Computed values

C10H10N2NaO4ReS2 (P-1, No. 2); r²SCAN+rVV10; electric field gradient Vzz at Na: 0.77 ×10²¹ V/m²; sodium electric field gradient (EFG) asymmetry parameter: 0.80; Na quadrupolar coupling constant CQ (absolute value): 1.95 MHz; highest pure quadrupole resonance frequency of sodium: 1.07 MHz; electric field gradient Vzz at Re: 60.9 ×10²¹ V/m²; rhenium electric field gradient (EFG) asymmetry parameter: 0.12
Fm-3m NbN(100) on Pmmn CuTe(001); r²SCAN+rVV10; interface separation energy: 1.11 J m-2; shortest interfacial contact distance: 2.99 angstrom; Φ(NbN) − Φ(CuTe): -1.63 eV
Zr6ZnN3 (P21/m, No. 11); r²SCAN; ΔHf: -1.24 eV/atom
SrTl(110) on a BiOBr(001) substrate; r²SCAN+rVV10; shortest interfacial contact distance: 3.22 angstrom
(0 1 0) Ga4InNAs4 surface (Cm, No. 8), 5.9 Å film; HSE; calculated Eg^dir: 1.466 eV
Ga2RhHf2 (C2/m, No. 12); r²SCAN; Hf 5d orbital occupancy per atom: 2.9; band center ε_5d − EF of occupied Hf states: -2.26 eV; Rh 4d orbital occupancy per atom: 8.3; band center ε_4d − EF of occupied Rh states: -3.05 eV; Ga 4s orbital occupancy per atom: 1.1; band center ε_4s − EF of occupied Ga states: -7.07 eV
ordered CaTe0.25S0.75 (R3m, No. 160); r²SCAN+rVV10; ΔHf: -1.97 eV/atom
CdLiNaBr4 (Imma, No. 74); r²SCAN+rVV10 shifted to the HSE06 gap; na(589 nm): 1.84; refractive index n along [010] at λ = 589 nm: 1.86; RI at 589 nm (along c): 1.87